Calculations on monoclinic Ta8W2Mo [C2/m] with r²SCAN yield a bulk elastic modulus of 225 GPa.

Calculations on C40 NbGe2 with r²SCAN yield a bulk elastic modulus of 155 GPa.

With r2SCAN+rVV10, we obtain for monoclinic Sr2CeThP4 [P2/m] a bulk elastic modulus of 70 GPa.

Calculations on Sr3Fe2TiO9 [P-3m1] with r2SCAN+U yield a bulk elastic modulus of 169 GPa.